First-principles data

| compound | space group | case | observed | functional | result |
|---|---|---|---|---|---|
| SiW | P4/nmm, tetragonal | - | - | r2SCAN, harmonic, at constant volume | isochoric heat capacity at 298 K from r2SCAN harmonic lattice dynamics 43.6 J/(mol K) |
| Al₃Au₄La₂Sc | P4̄m2, tetragonal | - | - | r2SCAN meta-GGA | E_above_hull 42 meV atom⁻¹; cohesive energy of the solid 4.44 eV/atom; total density of states (TDOS) at E_F 0.60 per eV per atom; Sommerfeld constant without mass enhancement 14.1 mJ/(mol K²); mass density 9.11 g cm⁻³; DFT+SOC formation energy -0.837 eV/atom |
| monoclinic trilead bis(orthophosphate) (Pb3(PO4)2) | - | - | standard entropy 353.2 J/(mol K) (298.15 K) | r2SCAN+rVV10 | vibrational contribution to the entropy at 50 K 56 J/(mol K); vibrational contribution to the entropy at 100 K 131 J/(mol K); vibrational contribution to the entropy at 200 K 246 J/(mol K); vibrational contribution to the entropy at 298 K 332 J/(mol K); vibrational contribution to the entropy at 600 K 517 J/(mol K); vibrational contribution to the entropy at 1000 K 671 J/(mol K) |
| Al₂BiSb | P4̄m2, tetragonal | - | - | r2SCAN+rVV10, harmonic | upper-to-lower edge frequency ratio of the lowest phonon band gap (r2SCAN, 1 if no gap) 1.96; zero-point energy (ZPE) calculated with r2SCAN 34.5 meV atom⁻¹; vibrational entropy S_vib at 298 K (r2SCAN) 140.4 J/(mol K) |
| GePd₈Sn₂ | Immm, orthorhombic | - | - | r2SCAN meta-GGA | E_above_hull 60 meV atom⁻¹; cohesive energy of the solid 4.38 eV/atom; total density of states (TDOS) at E_F 0.38 per eV per atom; Sommerfeld constant without mass enhancement 9.9 mJ/(mol K²); mass density 10.81 g cm⁻³; DFT+SOC formation energy -0.449 eV/atom |
| O₆Ru₂V | P4₂/mnm, tetragonal | - | - | PBEsol+DMFT | γ 18.666 mJ/(mol K²) |
| Ge₃La₂Ni₄Sb | P4̄m2, tetragonal | - | - | r2SCAN meta-GGA | E_above_hull 65 meV atom⁻¹; cohesive energy of the solid 4.74 eV/atom; total density of states (TDOS) at E_F 0.59 per eV per atom; Sommerfeld constant without mass enhancement 13.8 mJ/(mol K²); mass density 7.92 g cm⁻³; DFT+SOC formation energy -0.679 eV/atom |
| Ca5Al6O14 | Cmc21 | - | - | r2SCAN meta-GGA | vibrational contribution to the entropy at 50 K 20 J/(mol K); vibrational contribution to the entropy at 100 K 88 J/(mol K); vibrational contribution to the entropy at 200 K 258 J/(mol K); vibrational contribution to the entropy at 298 K 412 J/(mol K); vibrational contribution to the entropy at 600 K 770 J/(mol K); vibrational contribution to the entropy at 1000 K 1068 J/(mol K) |
| Co₇Rh | Fm3̄m, cubic | +4.5% biaxial strain in the (001) plane, other dimensions held | - | PBEsol+DMFT | γ 168.32 mJ/(mol K²) |
| bismuth scandium oxide (BiScO₃) | P2₁/c, monoclinic | - | - | r2SCAN meta-GGA | isochoric heat capacity C_V at T = 50 K 20.5 J/(mol K); isochoric heat capacity C_V at T = 100 K 45.0 J/(mol K); isochoric heat capacity C_V at T = 200 K 83.0 J/(mol K); isochoric heat capacity C_V at T = 298 K 101.0 J/(mol K); isochoric heat capacity C_V at T = 600 K 118.0 J/(mol K); isochoric heat capacity C_V at T = 1000 K 122.0 J/(mol K) |
| BaNi₂P₄ | Fddd, orthorhombic | - | - | r2SCAN meta-GGA | E_above_hull 25 meV atom⁻¹; cohesive energy of the solid 4.29 eV/atom; total density of states (TDOS) at E_F 0.37 per eV per atom; Sommerfeld constant without mass enhancement 6.02 mJ/(mol K²); mass density 5.17 g cm⁻³ |
| Ta₂Ti | P4₂/mnm, tetragonal | - | - | r2SCAN meta-GGA | E_above_hull 49 meV atom⁻¹; cohesive energy of the solid 6.82 eV/atom; total density of states (TDOS) at E_F 1.06 per eV per atom; Sommerfeld constant without mass enhancement 7.53 mJ/(mol K²); mass density 12.8 g cm⁻³; DFT+SOC formation energy 0.037 eV/atom |